With r²SCAN, we obtain for K₂BiOF₅ (I4mm) a cell volume V of 328.5 Å³ and a number of formula units Z of 2.
With r2SCAN+rVV10, we obtain for HgBe2Te3 (Cc) a unit cell volume (24 atoms) of 620.2 Å³.
Calculations on FeInAsO (P4/nmm) with r²SCAN yield a volume of the conventional unit cell of 126.2 Å³ and a number of formula units Z of 2.
Calculations on BaAgSi (P63/mmc) with r2SCAN+SOC yield a volume of the unit cell (Z = 2) of 168.2 Å³.